First-principles data

[r²SCAN+rVV10] rucklidgeite (PbBi2Te4): unit-cell volume (hexagonal axes, Z = 3) = 733.7 Å³, volume per atom = 34.94 Å³
[vdW-DF3-opt2] GaCl3 (P-1): unit cell volume (Z = 2) = 224.8 Å³
[r2SCAN meta-GGA] Al5CO4N (P3): cell volume V = 128.4 Å³, number of atoms in the cell = 11
[RPBE+D3] LaLi2In (Fm-3m): unit-cell volume (16 atoms) = 368.3 Å³
[GGA-PBEsol] orthorhombic ordered Cd0.5Zn0.5Se (Pmn2_1, no. 31): conventional cell volume = 200.2 Å³, number of atoms in the cell = 8
[PET-MAD-S 1.6+D3(BJ) (machine-learned potential)] tetragonal CdTeMoO6 (P-42_1m, no. 113): unit cell volume (Z = 2) = 249.0 Å³
[GGA-PBE] NaLi2Bi3S6 (C2/m): cell volume V = 545.3 Å³, number of formula units Z = 2, volume per atom = 22.72 Å³
[r2SCAN meta-GGA] Heusler TiAu2In: unit-cell volume (16 atoms) = 288.7 Å³, volume per atom = 18.04 Å³
[vdW-DF2] argyrodite Ag8GeS6 (remark: it relaxed far from the starting structure): unit cell volume = 1409 Å³, number of atoms in the cell = 60
[GGA-PBEsol] cryolite-type sodium yttrium chloride: unit cell volume = 495.6 Å³, number of formula units Z = 2
[r2SCAN meta-GGA] orthorhombic magnesium tantalum molybdenum nitride Mg2Ta2Mo3N8 (Cmcm, no. 63): conventional cell volume = 618.6 Å³, number of formula units Z = 4
[r2SCAN meta-GGA] hexagonal LiZrTiTaC2S2 (P6_3mc, no. 186): unit-cell volume (Z = 2) = 217.1 Å³
[r²SCAN+rVV10] rhombohedral barium strontium iodide BaSr2I6 (R-3m, no. 166): unit cell volume (hexagonal axes, Z = 3) = 1274 Å³
[r²SCAN+rVV10] Li2SrSnS4 (I-42m): unit cell volume (Z = 2) = 352.5 Å³
[PET-OMAD-S (machine-learned potential)] tetragonal Nb2Ru3In intermetallic (P4/mmm, no. 123): cell volume V (6 atoms) = 94.27 Å³, volume per atom = 15.71 Å³
[r²SCAN+rVV10] RbKPdSb2 (Cmcm): volume of the conventional unit cell = 658.0 Å³, number of formula units Z = 4
[r2SCAN meta-GGA] monoclinic Cu2Sn3GeTe6 (C2/m, no. 12): volume of the unit cell = 638.7 Å³, number of atoms in the cell = 24
[PET-OMat-S (machine-learned potential)] orthorhombic Ca2NiCuSn4 intermetallic (Amm2, no. 38): conventional cell volume = 383.4 Å³, number of formula units Z = 2
[r2SCAN meta-GGA] orthorhombic LiGeN2 (Pna2_1, no. 33): unit-cell volume = 186.1 Å³, number of atoms in the cell = 16
[r²SCAN+U] orthorhombic strontium vanadium oxide SrV2O5 (Pmmn, no. 59): conventional cell volume (16 atoms) = 213.4 Å³, volume per atom = 13.34 Å³
[r2SCAN meta-GGA] BaCaSn2O6 (P4/mmm): cell volume = 135.7 Å³, number of formula units Z = 1
[r2SCAN meta-GGA] α-ZrSi (Pnma): cell volume = 141.3 Å³, number of atoms in the cell = 8
[MACE-MPA-0 (machine-learned potential)] monoclinic ZnGaAlS2O2 (C2, no. 5): cell volume V (Z = 2) = 234.3 Å³
[HSEsol] triclinic K2SbBrCl5 (P-1, no. 2): unit cell volume (18 atoms) = 548.1 Å³